Calculated properties

Crystal  Space group  Case  Functional  Remark  Result  experiment
Li8O6Pb  R-3  oxygen interstitial, optimal growth conditions for forming the defect  r2SCAN with HSE06 band edges  -  defect formation energy with EF halfway between the VBM and CBM 2.28 eV  -
HgPd5Se  P4/mmm  neutral vacant palladium site (12-fold site), supercell size: 28 atoms  DFT-PBEsol  -  average DOS within approximately ±0.4 eV of the Fermi level 0.395 states/eV per atom  -
SiTc3Y2  R-3m  -  a learned potential, on a structure that the potential relaxed and DFT didn't  -  MLIP-relaxed volume (no DFT relaxation) 17.69 Å^3/atom; MLFF formation energy E_form of the MLFF-optimised structure without DFT re-optimisation -0.367 eV/atom; ΔE_MLIP vs. competing phases (MLIP-relaxed, not DFT-relaxed) 37 meV/atom  -
CuK2S4V  Fddd  mobile electrons  HSE06 with spin–orbit coupling  -  peak relaxation-time-normalized power factor at room temperature 11 ×10¹⁰ W/(m K² s); peak relaxation-time-normalized power factor at 600 K 18 ×10¹⁰ W/(m K² s); peak relaxation-time-normalized power factor at 900 K 21 ×10¹⁰ W/(m K² s)  -
K2Pt  Fm-3m  -  PBE0  -  calculated energy gap 2.78 eV  -
O3W  P-421m  -  hybrid DFT (HSE06)  -  calculated energy gap 3.35 eV  O3W (P21/c): band gap = 2.7 eV (n-type)
Sc4Ru2PdSn  R-3m  -  DFT (r2SCAN)  -  imaginary part of the dielectric constant due to interband transitions at 0.5 eV 77; imaginary part of the dielectric constant due to interband transitions at 0.75 eV 61; imaginary part of the dielectric constant due to interband transitions at 1 eV 42; imaginary part of the dielectric constant due to interband transitions at 1.25 eV 19; imaginary part of the dielectric constant due to interband transitions at 1.5 eV 14; imaginary part of the dielectric constant due to interband transitions at 2 eV 11  -
BaMn2O4  Pbcm  -  r2SCAN+U  -  calculated lowest direct bandgap 2.60 eV; calculated band gap with SOC 2.57 eV  -
Al2NiTi  P4/mmm  -  DFT (r2SCAN)  -  unscreened Drude plasma frequency ħω_p 4.34 eV; smallest principal value of unscreened ħω_p 4.20 eV; first (lowest) plasmon energy 17.59 eV; Q_LSP (−ε′/ε″) at 633 nm 0.09; fraction of incident sunlight absorbed by an opaque specimen 43 %; light transmittance τv of a 10 nm layer 28 %  -
MgPt2Ga  I4/mmm  -  DFT (r2SCAN)  -  hyperbolic window width 0.00 eV; average imaginary part of the interband relative permittivity (800–2500 nm) 20  -
MgCe6Sn  P4/mmm  -  MS0  -  maximum site-projected spin moment 1.095 μB  -
AgIn3Rh2Y3  P-62m  (11-20)-oriented surface, outermost layer 2 Y, subsurface In  DFT (r2SCAN)  -  work function 3.31 eV  -
HfS3SeTa  Pm  -  r2SCAN+D3(BJ)  -  average layer spacing d_avg 6.002 Å  -
AuBaNaTe2  P2/c  -  DFT (r2SCAN)  -  average high-frequency dielectric constant 5.638; long-wavelength refractive index n∞ averaged over polarisation directions 2.374  -
GeO2  I4/m  -  DFT (r2SCAN)  -  average Bader charge of Ge 2.55 e; average Bader charge of O -1.28 e  -
ClH2O2Yb  P21/m  -  hybrid DFT (HSE06)  -  calculated energy gap 4.02 eV  -
Ca2O5Tl2  Cmc21  -  DFT (r2SCAN)  -  calculated lowest direct bandgap 1.53 eV  -
Sc2IrCuIn4  Amm2  -  DFT (r2SCAN)  -  imaginary part of the dielectric constant due to interband transitions at 3 eV 17; imaginary part of the dielectric constant due to interband transitions at 5 eV 9.1  -
ZB AsGa  -  nitrogen–zinc complex (N_As–Zn_Ga)  hybrid DFT (HSE06)  -  total magnetisation (charge state -1) 0 μB  -
BNi2  I4/mcm  start: PBEsol  G0W0@PBEsol  -  τe at 2 eV (G₀W₀, PBEsol starting point) 5.7 fs; electron IMFP at 2 eV from PBEsol-based G0W0 3.2 nm; G0W0/PBEsol hot-hole lifetime at 2 eV 2.0 fs; inelastic mean free path λh for holes at 2 eV from one-shot GW with a PBEsol starting point 0.3 nm; electron IMFP at 5 eV from PBEsol-based G0W0 1.3 nm  -
Fe2SnTi  P4/mmm  -  DFT (r2SCAN)  -  density of states at the Fermi level with spin-orbit coupling 0.56 per eV per atom  -
ZrTaSe4  C2/m  -  r2SCAN+rVV10  -  Vzz at the Zr nucleus -4.52 ×10²¹ V/m²; η of the EFG at Zr 0.34; size of the Zr NMR quadrupolar coupling CQ 19.2 MHz; max. NQR freq. (Zr) 5.65 MHz; Vzz at the Ta nucleus -14.5 ×10²¹ V/m²; η of the EFG at Ta 0.41  -
CsF3  R-3m  -  DFT (r2SCAN)  -  V/N 19.3 Å^3/atom  -
CrNi6Rh2  C2/m  -  DFT (r2SCAN)  -  calculated energy gap 0.00 eV  -
Mn2PdTe4  C2/m  -  DFT (r2SCAN)  -  formation energy per atom -0.42 eV/atom  -
Ge2LaRh2  I4/mmm  dilute limit of Mn doping  DFT (r2SCAN)  it replaces Rh  enthalpy of dissolution per solute atom at saturation 0.19 eV; ΔV 0.9 Å³ per solute atom; magnetic moment m of the solute 3.5 μB  -
β-Al0.25In0.25Ga1.5O3–β-Al0.5In0.25Ga1.25O3 heterointerface grown on β-Al0.5In0.25Ga1.25O3(−201)  -  -  a dielectric-dependent hybrid with spin–orbit coupling  this method failed a lab check: barrier for holes  VBO (β-Al0.25In0.25Ga1.5O3 − β-Al0.5In0.25Ga1.25O3) -0.047 eV  -
Na4Ge2Te5  P-1  -  r2SCAN+rVV10  -  elastic stiffness C11 31.1 GPa; elastic stiffness C12 12.7 GPa; elastic stiffness C13 11.5 GPa; elastic stiffness C22 40.3 GPa; elastic stiffness C23 11.2 GPa; elastic stiffness C33 39.5 GPa  -
ZnNiTiO4  Imma  -  r2SCAN+U  -  Vzz at the Zn nucleus -1.67 ×10²¹ V/m²; η of the EFG at Zn 0.95; size of the Zn NMR quadrupolar coupling CQ 4.92 MHz; max. NQR freq. (Zn) 1.31 MHz; Vzz at the Ni nucleus 3.45 ×10²¹ V/m²; η of the EFG at Ni 0.10  -
BiHgKS3  P21/m  -  r2SCAN shifted to the HSE06 gap with spin–orbit coupling  -  calculated absorption edge offset above Eg 0.13 eV; direct absorption onset at α = 10 μm⁻¹ 2.55 eV; α_dir(589 nm) 2.5 per μm; limiting efficiency of a 0.5-micrometre-thick solar cell based on the direct absorption spectrum 21.9 %  -
TiNi4Rh  P6/mmm  -  r2SCAN with spin–orbit coupling  -  orbital moment of Ti for c-axis magnetisation -0.005 μB; orbital moment of Ni for c-axis magnetisation 0.029 μB; mL(Ti) with spins along the a direction -0.003 μB; mL(Ni) with spins along the a direction 0.024 μB  -
KNa5Se3  Cmcm  -  r2SCAN+rVV10  -  hole effective mass along [100] 1.7 m0; hole effective mass along b 3.1 m0; hole mass parallel to the c-axis 3.6 m0  -